{"compound": "RbS3Zr2(01-13) surface", "space_group": "P-3m1, No. 164", "method": "r²SCAN", "specific surface energy [J/m²]": 0.54}
{"compound": "AgSe2Y", "space_group": "P2_12_12_1, No. 19", "system": "CB electrons", "method": "HSE06 with spin–orbit coupling", "absolute Seebeck coefficient S(T = 300 K) at doping level N = 1e+18 cm⁻³ [μV/K]": -549, "absolute Seebeck coefficient S(T = 300 K) at doping level N = 1e+19 cm⁻³ [μV/K]": -353, "absolute Seebeck coefficient S(T = 300 K) at doping level N = 1e+20 cm⁻³ [μV/K]": -173, "absolute Seebeck coefficient S(T = 300 K) at doping level N = 1e+21 cm⁻³ [μV/K]": -48}
{"compound": "Mn3Zn2Ga", "space_group": "P-3m1", "system": "(11-20) surface", "method": "r²SCAN", "WF [eV]": 4.49}
{"compound": "vacancy-ordered double perovskite caesium hafnium iodide", "system": "CB electrons", "method": "r2SCAN with spin–orbit coupling", "absolute Seebeck coefficient S(T = 900 K) at doping level N = 1e+18 cm⁻³ [μV/K]": -759, "absolute Seebeck coefficient S(T = 900 K) at doping level N = 1e+19 cm⁻³ [μV/K]": -560, "absolute Seebeck coefficient S(T = 900 K) at doping level N = 1e+20 cm⁻³ [μV/K]": -362, "absolute Seebeck coefficient S(T = 900 K) at doping level N = 1e+21 cm⁻³ [μV/K]": -160}
{"compound": "AgAsCaO4(100) surface", "space_group": "I-4, No. 82", "system": "film thickness 11.1 Å", "method": "vdW-DF2", "surface ionization energy [eV]": 5.87}
{"compound": "Cr2O(PO4)", "space_group": "C2/c", "method": "r2SCAN+U", "average phonon frequency of the Cr atoms [1/cm]": 271, "average phonon frequency of the P atoms [1/cm]": 651, "average phonon frequency of the O atoms [1/cm]": 511}
{"compound": "Al2KRbSn2", "space_group": "P4mm, No. 99", "method": "r²SCAN", "average interband contribution to Im(ε) in the 800–2500 nm range": 3.6}
{"compound": "F6GaTi", "space_group": "P-1, No. 2", "system": "temperature: 300 K", "method": "r2SCAN+U", "volumetric heat capacity at constant volume [MJ/(m³ K)]": 2.73}